Calculated properties

formula	space group	method	result
FePdPt2	P4/mmm	r2SCAN	volume of the unit cell 58.08 Å³; number of formula units Z 1
MnRh5Zn6	Immm	r2SCAN	volume of the unit cell (Z = 2) 323.8 Å³; volume per atom 13.49 Å³
Br2CaCsI	P4/mmm	PET-OMAD-S (machine-learned potential)	volume of the unit cell 194.1 Å³; number of formula units Z 1
alpha-CsCl	Pm-3m	optB88-vdW	volume of the unit cell 70.91 Å³; number of formula units Z 1
ScZr2	P6/mmm	r2SCAN	volume of the unit cell 69.06 Å³; number of atoms in the cell 3; volume per atom 23.02 Å³
BiMgTl	P4/nmm	r2SCAN	volume of the unit cell 187.0 Å³; number of formula units Z 2; volume per atom 31.17 Å³
CdCu2GeS2Te2	Ama2	r2SCAN	volume of the unit cell (32 atoms) 769.3 Å³; volume per atom 24.04 Å³
Pd4PtRuSi3	Pm	RPBE	volume of the unit cell 133.7 Å³; number of formula units Z 1
MgO4Pb3	P4mm	LDA	volume of the unit cell 139.7 Å³; number of atoms in the cell 8
Sc5Se4Si	I4/m	r2SCAN	volume of the unit cell (Z = 2) 409.5 Å³; volume per atom 20.48 Å³
η-N3Ta2	-	r2SCAN	volume of the unit cell 199.0 Å³; number of atoms in the cell 20
Mo2S2Sb	P21/m	PET-OMAD-S (machine-learned potential)	volume of the unit cell (10 atoms) 183.8 Å³; volume per atom 18.38 Å³
NbO6Sr2V	P4/mmm	PBE	volume of the unit cell 126.7 Å³; number of formula units Z 1
AlB2P3	P3m1	r2SCAN+rVV10	volume of the unit cell 86.27 Å³; number of atoms in the cell 6
O2SnZn	P4mm	PBE+D3(BJ)	volume of the unit cell 188.8 Å³; number of atoms in the cell 12; volume per atom 15.73 Å³
CuTa	P-6m2	PBEsol	volume of the unit cell (Z = 1) 30.10 Å³